DFT results

C14H19BrO4 (P21, #4) was studied in r2SCAN+rVV10, where its Vzz at the Br nucleus equals 72.0 ×10²¹ V/m², its bromine electric field gradient (EFG) asymmetry parameter equals 0.04, its magnitude of the Br quadrupole coupling constant equals 537 MHz and its max. NQR freq. (Br) equals 269 MHz. Within r2SCAN+rVV10, La4Ni3Bi8 (P-4m2, #115) is found to have a real permittivity ε′ at 633 nm of 1.5 and an Im(ε) at 633 nm of 10. Pnma SrNbO3(100) on Pm-3m CoAl(110) was studied in r2SCAN+rVV10, where its work of separation per unit area equals 2.74 J/m^2, its minimum atom–atom distance between film and substrate equals 2.14 Å and its contact potential across the interface equals -2.73 eV. CB electrons in Ca2(SO3)(SO4) (P-1, #2) was studied in HSE06 + spin-orbit coupling, where its absolute Seebeck coefficient S(T = 300 K) at doping level N = 1e+18 cm⁻³ equals -644 μV K⁻¹, its absolute Seebeck coefficient S(T = 300 K) at doping level N = 1e+19 cm⁻³ equals -446 μV K⁻¹, its absolute Seebeck coefficient S(T = 300 K) at doping level N = 1e+20 cm⁻³ equals -254 μV K⁻¹ and its absolute Seebeck coefficient S(T = 300 K) at doping level N = 1e+21 cm⁻³ equals -88 μV K⁻¹.